## BaPd(SO4)2 (C2/m), K substitutional on Ba (KBa), at the chemical potential limit most favorable to the defect
r2SCAN with HSE06 band edges results
remark: further charges may be stable
formation energy ΔE_f with the Fermi level at the center of the bandgap: 0.04 eV

## CuGa2AsSe2 (I-4m2), Cu-site vacancy (VCu), at the chemical potential limit most favorable to the defect
r2SCAN with HSE06 band edges results
formation energy ΔE_f with the Fermi level at the center of the bandgap: 0.18 eV

## Zr2Pt2GaBi (I-42d), Ga vacancy, in the growth that favours it most
r2SCAN with HSE06 band edges results
remark: further charges may be stable
formation energy ΔE_f with the Fermi level at the center of the bandgap: 3.17 eV

## ScIn(BO3)2 (R-3), Tb on In's site, in the growth that favours it most
r2SCAN with HSE06 band edges results
remark: further charges may be stable
formation energy ΔE_f with the Fermi level at the center of the bandgap: 0.29 eV

## K6Si2O7 (P21/c), P substitutional on Si (PSi), at the chemical potential limit most favorable to the defect
r2SCAN with HSE06 band edges results
remark: further charges may be stable
formation energy ΔE_f with the Fermi level at the center of the bandgap: 0.05 eV

## Zn8Se7S (F-43m), N substitutional on Se (NSe), under growth conditions most conducive to the defect, on the 4a site at (0, 0, 0)
r2SCAN with HSE06 band edges results
formation energy ΔE_f with the Fermi level at the center of the bandgap: 1.60 eV

## RbBaScSi3O9 (P21/c), K substitutional on Ba (KBa), at the chemical potential limit most favorable to the defect
r2SCAN with HSE06 band edges results
remark: further charges may be stable
formation energy ΔE_f with the Fermi level at the center of the bandgap: -0.79 eV

## CdS (P63mc), Dy substitutional on Cd (DyCd), Wyckoff position 2b at (1/3, 2/3, 0.17), growth conditions that minimize the defect formation energy
r2SCAN+rVV10 with HSE06 band edges results
formation energy ΔE_f with the Fermi level at the center of the bandgap: 0.30 eV

## PrBO3 (Pnma), F substitutional on O (FO), growth environment most conducive to this defect, lattice site 4c (0.1, 0.25, 0.57)
r2SCAN with HSE06 band edges results
formation energy ΔE_f with the Fermi level at the center of the bandgap: 0.52 eV

## 4H-SnS2, S on the Sn site (SSn), at the chemical potential limit most favorable to the defect
r2SCAN+rVV10 with HSE06 band edges results
remark: further charges may be stable
formation energy ΔE_f with the Fermi level at the center of the bandgap: 1.77 eV

## Ba2InTaO6 (Fm-3m), interstitial H, in the growth that favours it most
r2SCAN with HSE06 band edges results
remark: further charges may be stable
formation energy ΔE_f with the Fermi level at the center of the bandgap: 1.55 eV

## Ba2Y2O5 (C2/m), N substitutional on O (NO), most favourable growth environment for this defect, position 4i, (x, y, z) = (0.34, 0, 0.62)
r2SCAN with HSE06 band edges results
formation energy ΔE_f with the Fermi level at the center of the bandgap: 1.62 eV